First-principles data

Q: What does GGA-PBEsol give for BaSrBi2O2Se3 (Cm, monoclinic)?
A: The bulk modulus is 43 GPa.

Task: estimate the HSE result for Zn3In2Te6 (R3).
Answer: electronic permittivity 7.93, refractive index 2.82, birefringence 0.006, reflectance below the gap 0.227 and electronic polarisability 57.8 Å³ per formula unit

Task: estimate the r2SCAN+rVV10 result for Cs2RbKI4 (P2/m, monoclinic).
Answer: distance to the next valence band 0.00 eV

Task: estimate the r2SCAN+rVV10 result for P4/mmm NbRu(111) on Pnma MoO3(100) (remark: this method failed a lab check: work of separation).
Answer: work of separation 3.10 J/m²

Q: What does r²SCAN give for Ti2Ni4Zn3 (C2/m, monoclinic)?
A: The mean Bader charge (Ti) is 1.38 e, the mean Bader charge (Ni) is -0.63 e and the mean Bader charge (Zn) is -0.08 e.

Task: estimate the r²SCAN result for CaPd2Ge (Cmcm, orthorhombic).
Answer: interband ε2 (3 eV) 7.1 and interband ε2 (5 eV) 4.1

Q: What does r²SCAN give for GdBi3V4O16 (C222, orthorhombic)?
A: The energy above hull is 2 meV/atom, the cohesive energy is 5.52 eV/atom, the density is 6.07 g/cm³ and the formation energy with spin-orbit coupling is -2.326 eV/atom.

Q: What does r²SCAN give for Ta3Au4 (I4/mmm, tetragonal) (remark: elastically unstable)?
A: The elastic constant (C11) is 195 GPa, the elastic constant (C12) is 251 GPa, the elastic constant (C13) is 163 GPa, the elastic constant (C33) is 309 GPa, the elastic constant (C44) is 90.9 GPa and the elastic constant (C66) is 116 GPa.

Q: What does r²SCAN give for CaPt2InSn (P21/m, monoclinic)?
A: The quadrupole coupling size (In) is 36.5 MHz, the highest NQR line (In) is 5.73 MHz, the field gradient Vzz (Sn) is -5.96 ×10²¹ V/m² and the field gradient's asymmetry (Sn) is 0.75.

Task: estimate the HSE result for Tl2CrZr2Se6 (C2/m).
Answer: calculated band gap 0.8 eV

Q: What does r²SCAN give for CuZnCr4Se8(110) surface (F-43m, cubic) (terminated by a half layer of Se, with a half layer of Cr, a half layer of Se and CuZnCr2Se4 beneath)?
A: The outer atoms move out from slab middle (Se) is 0.09 Å.

Q: What does r2SCAN with spin–orbit coupling give for CuPdScO4 (Imma, orthorhombic)?
A: The valence split off energy is 0.11 eV, the valence spin splitting is 0.00 meV, the valence spin splitting coefficient α is 0.00 eV Å, the conduction spin splitting is 0.00 meV and the conduction spin splitting coefficient α is 0.00 eV Å.

Task: estimate the r2SCAN+rVV10 result for I-42d MgGeAs2(110) on F-43m GaAs(110).
Answer: work of separation 1.57 J/m², shortest distance across 2.41 Å and interface dipole -0.24 eV

Q: What does r2SCAN+U+rVV10 give for MnMoTeO6 (P21212, orthorhombic)?
A: The mean phonon frequency (Mn) is 186 cm-1, the mean phonon frequency (Mo) is 281 cm-1, the mean phonon frequency (Te) is 179 cm-1 and the mean phonon frequency (O) is 426 cm-1.

Task: estimate the r²SCAN result for Mg4Ag3Sn (R-3m) (remark: metallic, and in good metals electrons carry most of the heat).
Answer: bulk over shear modulus 3.35, longitudinal sound speed 3.86 km/s, transverse sound speed 1.79 km/s, mean sound speed 2.01 km/s, Debye temperature 223 K and minimum lattice thermal conductivity 0.57 W/(m K)

Q: What does r²SCAN give for Ca2LaAu2 (P21/m, monoclinic)?
A: The mean Bader charge (Ca) is 1.32 e, the mean Bader charge (La) is 1.25 e and the mean Bader charge (Au) is -1.95 e.